Sr2Pt4AgSb3 [P-4m2], -1.5% uniaxial strain along [001]
functional: r2SCAN
energy relative to the unstrained cell: 0.822 meV/atom
uniaxial stress, positive in tension: -0.940 GPa

tetragonal Mg2CdZnO4 [P-4m2], +3% (001) biaxial strain, out-of-plane dimension fixed
functional: rMS-RPBEl
energy relative to the unstrained cell: 15.95 meV/atom
mean in-plane stress, positive in tension: 6.059 GPa

trigonal ScTlSnBr6 [P312], +0.75% [1-100] uniaxial strain
functional: r2SCAN
energy relative to the unstrained cell: 0.060 meV/atom
uniaxial stress, positive in tension: 0.073 GPa

orthorhombic Ga2Al2As3Sb [Cmm2], +3% [010] uniaxial strain
functional: r2SCAN
energy relative to the unstrained cell: 6.973 meV/atom
uniaxial stress, positive in tension: 3.009 GPa

orthorhombic indium monosulfide [Pnnm], +1.6% (001) biaxial strain, out-of-plane dimension fixed
functional: r2SCAN
energy relative to the unstrained cell: 3.272 meV/atom
mean in-plane stress, positive in tension: 1.313 GPa

rhombohedral Pb3Sn2SeTe4 [R-3m], (11-20)-plane biaxial strain: +1.6%
functional: r2SCAN
energy relative to the unstrained cell: 4.464 meV/atom
mean in-plane stress, positive in tension: 1.328 GPa

orthorhombic Ca3SiO [Pnma], -2.25% [100] uniaxial strain, lateral dimensions fixed
functional: PBEsol
energy relative to the unstrained cell: 4.686 meV/atom
uniaxial stress, positive in tension: -3.209 GPa

orthorhombic ordered Sn0.25Si0.75 [Imm2], -0.8% [001] uniaxial strain
functional: PBEsol
energy relative to the unstrained cell: 0.559 meV/atom
uniaxial stress, positive in tension: -0.963 GPa